Calculated properties

ordered Hg₀.₂₅Cd₀.₇₅Se(310) surface (P4̄3m) | r2SCAN+rVV10 (remark: perhaps lowered by a distortion) | surface energy: 0.5 J m⁻²
Bi₆TiO₈(PO₄)₂ (C2) | HSE06 | clamped-ion dielectric permittivity ε(∞): 4.67 | optical refractive index: 2.16 | optical birefringence: 0.081 | below-bandgap Fresnel reflectance: 0.135 | high-frequency polarizability α∞: 45.4 Å³ per formula unit
RuTa₂O₇F (Cmmm), T/K = 300 | r²SCAN | lattice thermal conductivity: 14 W m-1 K-1 | κL (isotopically pure): 14 W m-1 K-1 | lattice thermal conductivity at a grain size of 100 nm: 9.8 W m-1 K-1 | lattice thermal diffusivity: 5.4 mm²/s | CV: 2.64 MJ/(m³ K) | mode-heat-capacity-weighted average anharmonic linewidth as a percentage of frequency: 2.1
FrPaZrTe₅ (Pmma) | r2SCAN+rVV10 | size of the spin moment per protactinium atom with spin-orbit interaction included: 0.36 μB
Heusler HfPd₂Sn | r²SCAN | ΔHf: -0.7 eV atom⁻¹
Ba3Au4Bi2 (C2/m) | r2SCAN+rVV10 | smallest gold–gold separation d_min: 2.72 Å | shortest Au–Bi distance: 2.84 Å | shortest Ba–Au distance: 3.53 Å
Ba2PVN4 (P4mm) | GGA-PBEsol | electronic density of states near the Fermi level (within about 0.2 eV): 0.261 states/eV per atom | spin polarisation near the Fermi level: -0.62 % | max. atomic spin moment ms: 0.681 μB
CrCoAs (Pnma) | r²SCAN | elastic stiffness C11: 203 GPa | elastic stiffness C12: 68.3 GPa | elastic stiffness C13: 76.6 GPa | elastic stiffness C22: 221 GPa | elastic stiffness C23: 104 GPa | elastic stiffness C33: 253 GPa
CaAlB₃O₇ (Cmme) | r²SCAN | vibrational Helmholtz energy A_vib at 50 K: 112 meV atom⁻¹ | vibrational Helmholtz energy A_vib at 100 K: 112 meV atom⁻¹ | vibrational Helmholtz energy A_vib at 200 K: 108 meV atom⁻¹ | vibrational Helmholtz energy A_vib at 298 K: 100 meV atom⁻¹ | vibrational Helmholtz energy A_vib at 600 K: 48 meV atom⁻¹ | vibrational Helmholtz energy A_vib at 1000 K: -69 meV atom⁻¹
AcBr₃(101̄0)/AlAs(111)A heterojunction | r2SCAN+rVV10 with HSE06 band edges | band offset VBM(film) − VBM(substrate): -2.26 eV | band offset CBM(film) − CBM(substrate): 0.686 eV
KGd₂CuS₄ (Cmcm) | r²SCAN | elastic stiffness C44: 25.5 GPa | elastic stiffness C55: 31.5 GPa | elastic stiffness C66: 42.3 GPa
Ba₄Ag₂Au₅ (P2/m) | r²SCAN | Fermi-level density of states g(EF) in the presence of SOC: 0.31 per eV per atom